r2SCAN meta-GGA run on SrPbSn2O6 (I-42m) finished: unit cell volume (Z = 2) = 268.4 Å³, volume per atom = 13.42 Å³
HISS+SOC run on PbSiC (Cm) finished: volume of the conventional unit cell (12 atoms) = 268.8 Å³, volume per atom = 22.40 Å³